PtAlSn (F-43m) was studied in r²SCAN, where its mean Pt Bader volume equals 30.6 Å3, its mean Al Bader volume equals 7.8 Å3 and its mean Sn Bader volume equals 20.2 Å3.
Co₂Fe₅ (I4/mmm) was studied in r²SCAN, where its mean Fe Bader volume equals 11.3 Å3 and its mean Co Bader volume equals 11.9 Å3.
Au₆CuSn (P4/mmm) was studied in r²SCAN, where its mean Cu Bader volume equals 11.6 Å3, its mean Au Bader volume equals 18.6 Å3 and its mean Sn Bader volume equals 17.1 Å3.
Within r²SCAN, In₁₂La₄Pd (Im3̄m) is found to have a mean La Bader volume of 24.3 Å3, a mean Pd Bader volume of 22.8 Å3 and a mean In Bader volume of 26.8 Å3.
Within r²SCAN, Ca₂FeGe₄Ni₃ (P4̄m2) is found to have a mean Ca Bader volume of 13.0 Å3, a mean Fe Bader volume of 14.2 Å3, a mean Ni Bader volume of 15.4 Å3 and a mean Ge Bader volume of 19.2 Å3.
Within r²SCAN, AlZn₃Zr₁₂ (P4/mmm) is found to have a mean Zr Bader volume of 19.7 Å3, a mean Zn Bader volume of 23.0 Å3 and a mean Al Bader volume of 24.1 Å3.
Within r2SCAN+U, LaMn3Rh4O12 (Im-3) is found to have a mean La Bader volume of 16.4 Å3, a mean Mn Bader volume of 9.0 Å3, a mean Rh Bader volume of 11.3 Å3 and a mean O Bader volume of 10.4 Å3.
PbCm2Si2S8 (Cc) was studied in r²SCAN, where its mean Pb Bader volume equals 25.5 Å3, its average QTAIM atomic volume of Cm equals 19.9 Å3, its mean Si Bader volume equals 5.3 Å3 and its mean S Bader volume equals 29.0 Å3.
Ba6AgSe2I3 (C2/m) was studied in r2SCAN+rVV10, where its mean Ag Bader volume equals 51.5 Å3, its mean Ba Bader volume equals 31.0 Å3, its mean Se Bader volume equals 43.2 Å3 and its mean I Bader volume equals 53.1 Å3.
Within r²SCAN, yttrium monosilicide (YSi) (Pnma) is found to have a mean Y Bader volume of 16.9 Å3 and a mean Si Bader volume of 26.5 Å3.
Bi14PdBr16 (P-1) was studied in r2SCAN+rVV10, where its mean Bi Bader volume equals 30.8 Å3, its mean Pd Bader volume equals 20.3 Å3 and its mean Br Bader volume equals 38.5 Å3.
Within r²SCAN, Ni₂Pd₂Zn₃ (R3̄m) is found to have a mean Ni Bader volume of 12.2 Å3, a mean Pd Bader volume of 16.1 Å3 and a mean Zn Bader volume of 11.0 Å3.